Calculated properties

Within SevenNet-l3i5 (machine-learned potential), yttrium zirconate (Fd-3m) is found to have a conventional cell volume of 1193 Å³, a number of atoms in the cell of 88 and a volume per atom of 13.56 Å³.
Within SevenNet-l3i5 (machine-learned potential), AgV6Se8 (R-3) is found to have a conventional cell volume (hexagonal axes) of 890.8 Å³ and a number of atoms in the cell of 45.
Within DFT-r2SCAN, MgSc2N (Cmcm) is found to have a conventional cell volume (Z = 4) of 277.3 Å³ and a volume per atom of 17.33 Å³.
Within r2SCAN+rVV10, Bi4GeSe7 (P-3m1) is found to have a conventional cell volume (Z = 1) of 334.6 Å³.
TaTi2Ge2 (Pmc21) was studied in DFT-r2SCAN, where its conventional cell volume (Z = 2) equals 160.8 Å³ and its volume per atom equals 16.08 Å³.
Within DFT-r2SCAN, InAlFe4Ti6 (I4/mmm) is found to have a conventional cell volume of 346.5 Å³ and a number of formula units Z of 2.
Within DFT-r2SCAN, Rh3Y2Ge (R-3m) is found to have a conventional cell volume (hexagonal axes, Z = 3) of 317.7 Å³ and a volume per atom of 17.65 Å³.
Pt2Pd4LaSb (P-4m2) was studied in PET-MAD-S 1.6 (machine-learned potential), where its conventional cell volume equals 140.5 Å³, its number of atoms in the cell equals 8 and its volume per atom equals 17.57 Å³.
Li2Ta2SeO3 (P3m1) was studied in DFT-HSE06, where its conventional cell volume (8 atoms) equals 91.87 Å³.
Within r2SCAN+D4, As2Se (P-3m1) is found to have a conventional cell volume of 207.0 Å³ and a number of atoms in the cell of 9.
Within optB86b-vdW, MgZrPt2Sb2 (P-4m2) is found to have a conventional cell volume (6 atoms) of 128.8 Å³.
Within PET-OMAD-S+D3(BJ) (machine-learned potential), C20H19NO4 (P-1) is found to have a conventional cell volume of 806.2 Å³ and a number of formula units Z of 2.